Computed values

MS-B86bl gives Hf2TaWCr8 (space group P-4m2) a cell volume V of 164.9 Å³, a number of formula units Z of 1 and a volume per atom of 13.74 Å³.
DFT (r2SCAN) predicts that PdAl6 (space group P4/mmm) has a cell volume V (Z = 1) of 116.7 Å³.
vdW-DF-cx predicts that CaCO3 (space group R32, No. 155) has a cell volume V (hexagonal axes) of 186.8 Å³ and a number of atoms in the cell of 15.
DFT (r2SCAN) gives LiPaUO6 (space group C2/m) a cell volume V (Z = 4) of 438.1 Å³.
rev-vdW-DF2 gives Hf3VTe8 (space group R-3m) a cell volume V (hexagonal axes) of 1059 Å³, a number of atoms in the cell of 36 and a volume per atom of 29.40 Å³.
PET-OMAD-S (machine-learned potential) gives α-Mg3Bi2 (space group P-3m1) a cell volume V (Z = 1) of 137.8 Å³.
DFT (PBEsol) predicts that Ce2O3 (space group P-3m1, No. 164) has a cell volume V of 73.90 Å³ and a number of formula units Z of 1.
SevenNet-l3i5 (machine-learned potential) gives V4Pd (space group Fmmm, No. 69) a cell volume V of 277.0 Å³ and a number of formula units Z of 4.
r²SCAN+rVV10 gives FePSe3 (space group R-3) a cell volume V (hexagonal axes, 30 atoms) of 600.5 Å³.
PET-OMat-S (machine-learned potential) predicts that Mg2Hg2SeTe3 (space group Cm, No. 8) has a cell volume V of 545.3 Å³, a number of formula units Z of 2 and a volume per atom of 34.08 Å³.
DFT (PBE) gives Ga3AsSb2 (space group I-4m2, No. 119) a cell volume V (Z = 2) of 341.2 Å³.
hybrid DFT (HSE06) gives Ba2CuAgCd2S5 (space group Cm) a cell volume V (22 atoms) of 530.1 Å³.
DFT (r2SCAN) gives Sc2MoO6 (space group P42/mnm, No. 136) a cell volume V (Z = 2) of 210.2 Å³.
DFT (r2SCAN) predicts that marcasite-type RuSb2 has a cell volume V (6 atoms) of 128.9 Å³.
DFT (r2SCAN) gives HfTaCo (space group P4/mbm, No. 127) a cell volume V of 195.8 Å³, a number of formula units Z of 4 and a volume per atom of 16.32 Å³.
DFT (r2SCAN) predicts that Pd5Ag2Bi (space group I4/mmm, No. 139) has a cell volume V of 265.1 Å³, a number of atoms in the cell of 16 and a volume per atom of 16.57 Å³.